First-principles data

Fe₂Pt₂O₇ [No. 2], gap: G0W0, wavelength: 589, thickness: 500; r2SCAN+U with independent particles and G0W0's gap, where absorption reaches 1 per μm (remark: by direct transitions alone, 0.27 eV above the indirect gap); photon energy at which absorption reaches 1 per μm: 2.27 eV
MgLaCo₂P₂ [No. 164]; HSEsol; volume: 15.0 Å³ per atom
Sb (011̄5) (R3̄m)/As₂Se₃ (010) (P2₁/c) Schottky contact; r2SCAN+rVV10 with HSE06 band edges (remark: this method failed a lab check: a barrier's change between two metals on one substrate); electron barrier: 0.659 eV; hole barrier: 1.31 eV
amorphous C64Si17H14N5 at 2.744 g/cm³; r2SCAN+rVV10 (remark: a learned potential made the glass; the glass is under strong stress); harmonic heat capacity (100 K): 0.139 J/(g K); harmonic heat capacity (150 K): 0.290 J/(g K); harmonic heat capacity (200 K): 0.450 J/(g K); harmonic heat capacity (250 K): 0.606 J/(g K); harmonic heat capacity (300 K): 0.750 J/(g K); harmonic heat capacity (400 K): 0.994 J/(g K)
UCoGa₅ [No. 123]; DFT-r2SCAN; colour CIELAB (L*): 79; colour CIELAB (a*): 1; colour CIELAB (b*): -2; colour CIELAB (C*): 2
KNa₂P [No. 59], (001) in-plane biaxial strain of -0.75%; DFT-HSE06; computed band gap: 0.86 eV
Pt₂Zn₃Sn₂ [No. 194], arsenic substituting for tin, 1/12 substitution; optPBE-vdW; density of states within about 0.4 eV of the Fermi level: 0.279 states/eV per atom
InAl3AsSb3 [R3m]; DFT-r2SCAN; volume: 29.1 Å³ per atom
ScTi4S8 [R-3m]; DFT-r2SCAN; bulk modulus: 70 GPa
LaYS₃ [No. 62]; r2SCAN shifted to the HSE06 gap; refractive index at 589 nm (along a): 2.79; refractive index at 589 nm (along b): 2.80; refractive index at 589 nm (along c): 2.84
TiSnO3 [P21/m], interstitial H; r2SCAN+rVV10 with HSE06 band edges (remark: further charges may be stable); transition level above valence band (+1/0): 2.16 eV; transition level below conduction band (+1/0): 0.93 eV; transition level above valence band (0/-1): 2.19 eV; transition level below conduction band (0/-1): 0.89 eV
Mg9Sb2Te6 [P-42m], (112) surface; r2SCAN+rVV10; surface energy: 0.48 J/m²
C11H11Br2N2Sb [P21/m]; r2SCAN+rVV10; bulk modulus: 12 GPa
HgRhTeO₆ [No. 15]; DFT-r2SCAN; site moments (Rh): 0.47 μB
Hf₂Co₃Ir [No. 166]; DFT-r2SCAN; formation energy: -0.48 eV per atom
KTlVCl₄ [No. 107]; r2SCAN+U+rVV10; electron mass (in the ab plane): 0.92 m_e